Simulation summary

Formula	Space group	System	Method	Remark	Result
CaCuN	P42/mmc	point defect H_i	DD-RSH-CAM	-	transition level ε(1+/1-) measured from the VBM 1.52 eV; transition level ε(1+/1-) measured down from the CBM 0.37 eV
HfZrO4	Pc	La on Zr's site next to Y on Hf's site, an ordered alloy	r2SCAN meta-GGA	the host may rearrange around La_Zr–Y_Hf(+2); the host may rearrange around La_Zr–Y_Hf(+1)	transition level ε(2+/1+) measured from the VBM -0.13 eV
CdInPSe	R3m	point defect C_P	HSE06 hybrid DFT	-	transition level ε(0/1-) measured from the VBM 0.05 eV; transition level ε(0/1-) measured down from the CBM 1.31 eV
HfO2	Pca21	Al on Hf's site next to La on Hf's site	HSE06 hybrid DFT	the host may rearrange around Al_Hf–La_Hf(+1); the host may rearrange around Al_Hf–La_Hf(0)	transition level ε(1+/0) measured from the VBM 0.41 eV; transition level ε(1+/0) measured down from the CBM 5.68 eV